Calculated properties

compound	space group	method	result
YNi4P2	P42/mnm	DFT-r2SCAN	number of electrons in occupied 4d states per Y atom 2.4; number of electrons in occupied 3d states per Ni atom 8.8; occupied Ni 3d band centre relative to EF -2.16 eV; number of electrons in occupied 3p states per P atom 3.8; occupied P 3p band centre relative to EF -5.01 eV
Mo2Ga4Al3	C2/m	DFT-r2SCAN	number of electrons in occupied 3p states per Al atom 1.9; occupied Al 3p band centre relative to EF -4.95 eV
Ba5Sn2	C2/c	DFT-r2SCAN	number of electrons in occupied 5p states per Ba atom 6.0; occupied Ba 5p band centre relative to EF -14.71 eV; number of electrons in occupied 5s states per Sn atom 1.8; occupied Sn 5s band centre relative to EF -6.79 eV; number of electrons in occupied 5p states per Sn atom 4.4; occupied Sn 5p band centre relative to EF -1.41 eV
CaScBi2	R-3m	r2SCAN+rVV10	number of electrons in occupied 3d states per Sc atom 1.7; occupied Sc 3d band centre relative to EF -1.21 eV; number of electrons in occupied 6s states per Bi atom 1.8; occupied Bi 6s band centre relative to EF -10.11 eV; number of electrons in occupied 6p states per Bi atom 4.2; occupied Bi 6p band centre relative to EF -1.48 eV
ScPd8Sb2	C2/m	DFT-r2SCAN	number of electrons in occupied 5p states per Sb atom 3.2; occupied Sb 5p band centre relative to EF -4.26 eV
Zn2RhF8	C2/m	DFT-r2SCAN	number of electrons in occupied 3d states per Zn atom 9.9; centroid of the occupied Zn 3d PDOS (E_VBM = 0) -4.08 eV; number of electrons in occupied 4d states per Rh atom 6.6; centroid of the occupied Rh 4d PDOS (E_VBM = 0) -3.20 eV; number of electrons in occupied 2p states per F atom 5.6; centroid of the occupied F 2p PDOS (E_VBM = 0) -3.71 eV
In2AlAsSe3	Cm	r2SCAN+rVV10	number of electrons in occupied 5s states per In atom 1.0; centroid of the occupied In 5s PDOS (E_VBM = 0) -6.24 eV; number of electrons in occupied 5p states per In atom 1.6; number of electrons in occupied 3p states per Al atom 1.7; number of electrons in occupied 4s states per As atom 1.5; centroid of the occupied As 4s PDOS (E_VBM = 0) -11.00 eV
RuIr3Ga4	Pmmm	DFT-r2SCAN	number of electrons in occupied 4d states per Ru atom 7.5; occupied Ru 4d band centre relative to EF -2.42 eV; number of electrons in occupied 5d states per Ir atom 8.1; occupied Ir 5d band centre relative to EF -3.36 eV; number of electrons in occupied 4s states per Ga atom 1.0; occupied Ga 4s band centre relative to EF -8.34 eV
Ti4RhIr3	I4/mmm	DFT-r2SCAN	number of electrons in occupied 3d states per Ti atom 2.8; occupied Ti 3d band centre relative to EF -2.81 eV; number of electrons in occupied 4d states per Rh atom 8.3; occupied Rh 4d band centre relative to EF -3.37 eV; number of electrons in occupied 5d states per Ir atom 8.0; occupied Ir 5d band centre relative to EF -3.70 eV
Th3CmO8	R-3m	DFT-r2SCAN	number of electrons in occupied 6d states per Th atom 1.3; occupied Th 6d band centre relative to EF -3.17 eV; number of electrons in occupied 5f states per Th atom 0.6; occupied Th 5f band centre relative to EF -1.85 eV; Cm 6d electron count per atom (filled states) 1.2; mean energy of the occupied curium 6d states measured from EF -3.09 eV
C12H13ClN2O4	P-1	r2SCAN+rVV10	number of electrons in occupied 2p states per N atom 3.3; centroid of the occupied N 2p PDOS (E_VBM = 0) -5.64 eV; number of electrons in occupied 3p states per Cl atom 5.6; centroid of the occupied Cl 3p PDOS (E_VBM = 0) -2.27 eV
BiCo(PO4)2	P-3m1	r2SCAN+U	number of electrons in occupied 6s states per Bi atom 1.9; centroid of the occupied Bi 6s PDOS (E_VBM = 0) -8.43 eV; number of electrons in occupied 6p states per Bi atom 1.1; centroid of the occupied Bi 6p PDOS (E_VBM = 0) -3.83 eV; number of electrons in occupied 3d states per Co atom 6.7; centroid of the occupied Co 3d PDOS (E_VBM = 0) -4.96 eV
KGaP4O12	C2/m	DFT-r2SCAN	number of electrons in occupied 3p states per K atom 6.0; centroid of the occupied K 3p PDOS (E_VBM = 0) -10.40 eV; number of electrons in occupied 4s states per Ga atom 0.5; centroid of the occupied Ga 4s PDOS (E_VBM = 0) -7.86 eV; number of electrons in occupied 4p states per Ga atom 0.8; centroid of the occupied Ga 4p PDOS (E_VBM = 0) -5.66 eV
SeF	P1	r2SCAN+rVV10	number of electrons in occupied 4p states per Se atom 3.3; centroid of the occupied Se 4p PDOS (E_VBM = 0) -2.93 eV; number of electrons in occupied 2p states per F atom 5.3; centroid of the occupied F 2p PDOS (E_VBM = 0) -5.30 eV
Cs2IrH4F10	P21/c	DFT-r2SCAN	number of electrons in occupied 5p states per Cs atom 6.0; centroid of the occupied Cs 5p PDOS (E_VBM = 0) -6.29 eV; number of electrons in occupied 5d states per Ir atom 6.4; centroid of the occupied Ir 5d PDOS (E_VBM = 0) -3.18 eV; number of electrons in occupied 1s states per H atom 0.3; centroid of the occupied H 1s PDOS (E_VBM = 0) -7.86 eV
La2Ru2Ga	C2/c	DFT-r2SCAN	number of electrons in occupied 5d states per La atom 2.2; occupied La 5d band centre relative to EF -2.14 eV; number of electrons in occupied 4f states per La atom 0.2; occupied La 4f band centre relative to EF -1.51 eV; number of electrons in occupied 4d states per Ru atom 7.4; occupied Ru 4d band centre relative to EF -1.89 eV
Li2BaMg(PO4)2	P-3	DFT-r2SCAN	number of electrons in occupied 5p states per Ba atom 5.9; centroid of the occupied Ba 5p PDOS (E_VBM = 0) -9.90 eV; number of electrons in occupied 3p states per P atom 1.1; centroid of the occupied P 3p PDOS (E_VBM = 0) -4.75 eV; number of electrons in occupied 2p states per O atom 5.2; centroid of the occupied O 2p PDOS (E_VBM = 0) -2.42 eV
Sc2Ti3Sn4	P21/c	DFT-r2SCAN	number of electrons in occupied 5p states per Sn atom 3.2; occupied Sn 5p band centre relative to EF -2.70 eV
MgCdGe2P4	I-4	DFT-r2SCAN	number of electrons in occupied 4d states per Cd atom 10; centroid of the occupied Cd 4d PDOS (E_VBM = 0) -8.21 eV; number of electrons in occupied 4s states per Ge atom 1.3; centroid of the occupied Ge 4s PDOS (E_VBM = 0) -9.76 eV; number of electrons in occupied 4p states per Ge atom 2.4; number of electrons in occupied 3p states per P atom 4.1
K3Pm2DyS6	C2/m	r2SCAN+rVV10	number of electrons in occupied 3p states per K atom 6.0; centroid of the occupied K 3p PDOS (E_VBM = 0) -12.64 eV; number of electrons in occupied 5d states per Pm atom 1.8; number of electrons in occupied 5d states per Dy atom 1.8; number of electrons in occupied 3p states per S atom 4.9; centroid of the occupied S 3p PDOS (E_VBM = 0) -1.34 eV
LaPtAuSn2	P4/nmm	DFT-r2SCAN	number of electrons in occupied 5d states per La atom 2.1; occupied La 5d band centre relative to EF -2.36 eV; number of electrons in occupied 4f states per La atom 0.2; occupied La 4f band centre relative to EF -1.65 eV; number of electrons in occupied 5d states per Pt atom 9.0; occupied Pt 5d band centre relative to EF -3.83 eV
Rh2IrSn4	C2/m	DFT-r2SCAN	number of electrons in occupied 4d states per Rh atom 8.5; occupied Rh 4d band centre relative to EF -2.41 eV; number of electrons in occupied 5d states per Ir atom 8.2; occupied Ir 5d band centre relative to EF -2.84 eV; number of electrons in occupied 5s states per Sn atom 1.5; occupied Sn 5s band centre relative to EF -7.41 eV
LaZnGaAl2	I-4m2	DFT-r2SCAN	number of electrons in occupied 4s states per Ga atom 1.1; occupied Ga 4s band centre relative to EF -7.11 eV; number of electrons in occupied 4p states per Ga atom 2.4; occupied Ga 4p band centre relative to EF -3.47 eV; number of electrons in occupied 3p states per Al atom 2.3; occupied Al 3p band centre relative to EF -3.17 eV
CaBi3	P-1	r2SCAN+rVV10	number of electrons in occupied 6s states per Bi atom 1.9; occupied Bi 6s band centre relative to EF -10.81 eV; number of electrons in occupied 6p states per Bi atom 3.5; occupied Bi 6p band centre relative to EF -2.50 eV